Simulation summary

## tetragonal Mg₂Zr₂PdPtIn₂ in P4̄m2
WC results
theoretical energy band gap: 0.00 eV

## Na2PuO3 in C2/c
HSE06 results
theoretical energy band gap: 2.80 eV

## rhombohedral SiBr₃ (hexabromodisilane) in R3̄
GW (G0W0 from HSE06) results
theoretical energy band gap: 7.14 eV

## orthorhombic Sc₄Ni₃Rh in Pmmm
r²SCAN results
theoretical energy band gap: 0.00 eV

## orthorhombic CuPS in Pnma
PBEsol results
theoretical energy band gap: 0.00 eV

## triclinic La₁₂Cu₁₁CoO₃₆ in P1̄
HSE06 results
theoretical energy band gap: 1.74 eV

## tetragonal ZrCl₄ (zirconium tetrachloride) in I4̄2m, at 4 GPa
AK13 results
theoretical energy band gap: 4.60 eV

## orthorhombic HfCo₅ in Cmmm
r²SCAN results
theoretical energy band gap: 0.00 eV

## orthorhombic NbFePd₄ in Cmmm
v2-sregTM results
theoretical energy band gap: 0.00 eV

## triclinic CsRbFeBr₄ in P1̄
HSE06 results
theoretical energy band gap: 3.57 eV

## monoclinic YS₂ (yttrium disulfide) in P2₁/c
HSE06 results
theoretical energy band gap: 1.13 eV

## tetragonal Ga₄SiSb₂Te in I4̄2m
HSE06 results
theoretical energy band gap: 1.05 eV

## ZnTeO4 in P2/c
LMBJ results
theoretical energy band gap: 2.81 eV

## chalcopyrite zinc tin arsenide, -0.75% biaxial strain in the (001) plane
HSE06 results
theoretical energy band gap: 0.72 eV
observed: unstrained ZnSnAs2 (I-42d): band gap = 0.67 eV

## tetragonal ordered Cr₂As₀.₅P₀.₅ in P4/mmm, 1 + 1 superlattice
LDA results
remark: not the ground state
theoretical energy band gap: 0.00 eV

## hexagonal V₄InSiC₂ in P6̄m2, on the lattice of V4InGaC2
HSE03 results
theoretical energy band gap: 0.00 eV